Laboratory data

compound, source, unit-cell volume [Å³]
"V2O3 (corundum, R-3c, hexagonal axes, Z = 6, single crystal, metallic phase)", measured, 297.3